Computed values

crystal	space group	theory	remark	result
orthorhombic IrPt$_2$Ni	Pmmm, no. 47	PET-OMat-S (machine-learned potential)	-	conventional cell volume (Z = 1) 56.89 Å³
orthorhombic Ti$_5$AlMo$_3$Ni$_3$	Cmm2, no. 35	EAM (force field)	-	unit cell volume 372.1 Å³; number of formula units Z 2
tetragonal Zr$_3$TiPd$_2$	P4mm, no. 99	r2SCAN	-	unit cell volume 114.1 Å³; number of formula units Z 1
orthorhombic YAgF$_4$	Pnma, no. 62	r2SCAN	-	unit cell volume 312.5 Å³; number of formula units Z 4
triclinic Co$_2$Pt$_3$NiAu$_2$	P-1, no. 2	PBEsol	-	unit cell volume (Z = 1) 111.8 Å³; volume per atom 13.97 Å³
ZrIr2Zn	P4/mmm	r2SCAN	-	cell volume (4 atoms) 62.80 Å³
CGe2Si5	I-42m	PBEsol	-	cell volume V (Z = 2) 280.9 Å³; volume per atom 17.56 Å³
orthorhombic BaMg$_7$Zn$_5$	Imm2, no. 44	r2SCAN	-	conventional cell volume (26 atoms) 533.0 Å³; volume per atom 20.50 Å³
monoclinic SbAs$_3$Te$_6$	P2$_1$/m, no. 11	r2SCAN+rVV10	-	unit cell volume 626.0 Å³; number of atoms in the cell 20
4H-tin(IV) sulfide	P6$_3$mc, no. 186	PET-OMat-S+D3(BJ) (machine-learned potential)	-	unit cell volume (Z = 2) 136.0 Å³
tetragonal Sn$_5$SSe$_3$Te	I4mm, no. 107	SOGGA	-	cell volume 528.4 Å³; number of formula units Z 2; volume per atom 26.42 Å³
monoclinic Cu$_2$Ni$_2$MnF$_{10}$	P2$_1$/c, no. 14	r2SCAN+U	-	unit-cell volume 347.4 Å³; number of formula units Z 2
Li5Ta3O10	P-1	r2SCAN	-	conventional cell volume (Z = 2) 384.1 Å³
MgY2Ag	Fm-3m	LDA	-	unit cell volume (Z = 4) 376.8 Å³; volume per atom 23.55 Å³
Li2MgGa3	I41/amd	r2SCAN	-	cell volume 399.8 Å³; number of atoms in the cell 24; volume per atom 16.66 Å³
LaCoGe2	Cmcm	PET-OMat-S (machine-learned potential)	-	unit cell volume (16 atoms) 312.0 Å³
hexagonal Ti$_3$AsN$_2$	P6$_3$/mmc, no. 194	MACE-MPA-0 (machine-learned potential)	-	volume of the unit cell (12 atoms) 141.0 Å³
trigonal Ba$_3$Sr$_2$In$_4$	P-3m1, no. 164	MACE-MPA-0 (machine-learned potential)	-	volume of the unit cell 347.9 Å³; number of formula units Z 1
orthorhombic Pd$_2$Ni$_3$	Immm, no. 71	MEAM (force field)	-	cell volume V (Z = 2) 126.4 Å³
orthorhombic NiGe	Pnma	rev-vdW-DF2	-	unit cell volume 108.0 Å³; number of formula units Z 4
tetragonal NiPtAl	I4mm, no. 107	BLYP	-	cell volume (6 atoms) 84.02 Å³
cubic VMn$_2$Sn	Fm-3m, no. 225	PBE	doubtful	volume of the unit cell (16 atoms) 218.7 Å³; volume per atom 13.67 Å³
orthorhombic BaPbHf$_2$O$_6$	Pmm2, no. 25	PBEsol	doubtful	unit cell volume 142.0 Å³; number of atoms in the cell 10; volume per atom 14.20 Å³
fluorite-type magnesium fluoride	-	MACE-MPA-0 (machine-learned potential)	-	conventional cell volume 122.7 Å³; number of formula units Z 4; volume per atom 10.23 Å³
ScGeIO6	P312	MACE-MPA-0 (machine-learned potential)	doubtful: the cell's symmetry or starting geometry may have kept it from a lower structure	volume of the unit cell 123.8 Å³; number of atoms in the cell 9
orthorhombic WMo$_3$S$_8$	Pmm2, no. 25	rev-vdW-DF2	-	cell volume 215.1 Å³; number of formula units Z 1
rhombohedral MoRe$_3$S$_4$Te$_4$	R3m, no. 160	LDA	-	unit cell volume (hexagonal axes, Z = 3) 743.7 Å³
orthorhombic LaPdZn	Pnma, no. 62	r2SCAN	-	unit cell volume 258.2 Å³; number of atoms in the cell 12
hexagonal Li$_3$FeSi$_2$O$_7$	P6$_3$, no. 173	r2SCAN	-	unit cell volume (Z = 6) 811.2 Å³; volume per atom 10.40 Å³
Rh	Fm-3m	LDA	-	conventional cell volume 53.15 Å³; number of atoms in the cell 4; volume per atom 13.29 Å³
monoclinic PbU$_2$O$_4$Cl$_4$	P2$_1$/m, no. 11	r2SCAN+rVV10	-	unit-cell volume (44 atoms) 957.0 Å³; volume per atom 21.75 Å³
orthorhombic HfAlGe	Cmcm, no. 63	r2SCAN	-	volume of the conventional unit cell 212.8 Å³; number of atoms in the cell 12